Computed values

1. Ag2Cu2O3 (space group I41/amd): r2SCAN meta-GGA ρ 7.03 g/cm^3, energy relative to the most stable decomposition products 3 meV atom⁻¹, cohesive energy (E_coh) 3.66 eV atom⁻¹
2. Zr₄N₅ (space group C2/m): r²SCAN+rVV10 cell volume per atom 13.1 Å3/atom